Ce2EuSi2S8 (Cc), 151Eu Mössbauer spectrum
functional: r2SCAN meta-GGA
Eu Mössbauer shift δ (w.r.t. EuF3): -12.5 mm/s
eQV_zz(Eu): -12.26 mm/s
principal EFG component V_zz at the Eu site: -9.75 ×10²¹ V/m²
Eu quadrupolar asymmetry parameter η_Q: 0.45

SrEuAu2Sb2 (P-3m1, No. 164), Eu-151 Mossbauer data
functional: r²SCAN+rVV10
Eu Mössbauer shift δ (w.r.t. EuF3): -11.6 mm/s
eQV_zz(Eu): 1.04 mm/s
principal EFG component V_zz at the Eu site: 0.83 ×10²¹ V/m²
Eu quadrupolar asymmetry parameter η_Q: 0.00

NaEuTiNbO6F (Imma, No. 74), Eu-151 Mossbauer data
functional: r2SCAN meta-GGA
Eu Mössbauer shift δ (w.r.t. EuF3): -0.9 mm/s

SrEuCl2F2 (P4mm), 151Eu Mössbauer spectrum
functional: r2SCAN meta-GGA
Eu Mössbauer shift δ (w.r.t. EuF3): -14.7 mm/s
eQV_zz(Eu): 1.29 mm/s
principal EFG component V_zz at the Eu site: 1.03 ×10²¹ V/m²
Eu quadrupolar asymmetry parameter η_Q: 0.00

Sr2Eu(PO4)2 (R-3m, No. 166), Eu-151 Mossbauer data
functional: r2SCAN meta-GGA
Eu Mössbauer shift δ (w.r.t. EuF3): -15.3 mm/s
eQV_zz(Eu): -28.81 mm/s
principal EFG component V_zz at the Eu site: -22.9 ×10²¹ V/m²
Eu quadrupolar asymmetry parameter η_Q: 0.00

SrEuMnSe3 (Cmcm, No. 63), Eu-151 Mossbauer data
functional: r²SCAN+rVV10
Eu Mössbauer shift δ (w.r.t. EuF3): -10.8 mm/s
eQV_zz(Eu): 6.95 mm/s
principal EFG component V_zz at the Eu site: 5.53 ×10²¹ V/m²
Eu quadrupolar asymmetry parameter η_Q: 0.35

Eu2Au6Al3 (R-3c, No. 167), Eu-151 Mossbauer data
functional: r2SCAN meta-GGA
Eu Mössbauer shift δ (w.r.t. EuF3): -9.3 mm/s
eQV_zz(Eu): 6.24 mm/s
principal EFG component V_zz at the Eu site: 4.96 ×10²¹ V/m²
Eu quadrupolar asymmetry parameter η_Q: 0.00

LaEu2Rh (Cmcm, No. 63), Eu-151 Mossbauer data
functional: r2SCAN meta-GGA
Eu Mössbauer shift δ (w.r.t. EuF3): -4.7 mm/s
eQV_zz(Eu): 7.54 mm/s
principal EFG component V_zz at the Eu site: 6.00 ×10²¹ V/m²
Eu quadrupolar asymmetry parameter η_Q: 0.24